Calculated properties

Task: estimate the r²SCAN result for La6AuIn (I4/mmm).
Answer: bulk modulus 39 GPa

Task: estimate the r²SCAN result for fluorite CaF2.
Answer: bulk modulus 91 GPa
As measured, it has a bulk modulus of 88 GPa (cubic, polycrystal, 293 K).

Task: estimate the r²SCAN result for La2S3 (P2_1/m).
Answer: bulk modulus 64 GPa

Q: What does r²SCAN give for shandite-type Ni3Pb2Se2?
A: The bulk modulus is 66 GPa.

Task: estimate the EAM (force field) result for CoPtCu10 (C2/m).
Answer: bulk modulus 125 GPa

Task: estimate the MACE-MPA-0 (machine-learned potential) result for RhGa2Al6 (P-62m).
Answer: bulk modulus 83 GPa

Task: estimate the LC-ωPBE result for ordered Cs1.5Na0.5WO4 (P-3m1).
Answer: bulk modulus 23 GPa

Task: estimate the r2SCAN+U result for SrLa3Ti4O12 (P1).
Answer: bulk modulus 168 GPa

Q: What does PBEsol give for CaSn2S3 (P-3m1)?
A: The bulk modulus is 61 GPa.

Task: estimate the r²SCAN result for Cd3(BO3)2 (Pnnm).
Answer: bulk modulus 128 GPa

Q: What does PBEsol give for In2TeN (P4/mmm)?
A: The bulk modulus is 69 GPa.

Q: What does PET-OMat-S (machine-learned potential) give for LaPtGe2Si (I4mm)?
A: The bulk modulus is 103 GPa.

Task: estimate the rVV10 result for NbCo2Fe (P4/mmm) (remark: not the ground state).
Answer: bulk modulus 191 GPa

Task: estimate the r²SCAN result for ZnGa2SnN4 (Pmn2_1).
Answer: bulk modulus 173 GPa

Q: What does r²SCAN give for CuSF (P-1)?
A: The bulk modulus is 70 GPa.

Q: What does r²SCAN give for Pb(OH)Cl (Pnma)?
A: The bulk modulus is 33 GPa.

Task: estimate the r²SCAN result for Nb2VAu9 (P-3m1).
Answer: bulk modulus 151 GPa

Task: estimate the PBEsol result for Na2RuO2Cl4 (I4/mmm).
Answer: bulk modulus 19 GPa

Task: estimate the r²SCAN result for CaZn3Ga (I4mm).
Answer: bulk modulus 65 GPa

Q: What does r²SCAN give for Li3Ta4O12 (P1)?
A: The bulk modulus is 113 GPa.

Task: estimate the r2SCAN+rVV10 result for Ga2SbTe4 (P4/nnc).
Answer: bulk modulus 22 GPa

Task: estimate the r2SCAN+rVV10 result for CsHf20C16Sb8 (P-3m1).
Answer: bulk modulus 71 GPa

Task: estimate the r2SCAN+rVV10 result for SnTe3 (P21/m).
Answer: bulk modulus 22 GPa

Task: estimate the r²SCAN result for ordered TiRhSb0.5As0.5 (Pm).
Answer: bulk modulus 161 GPa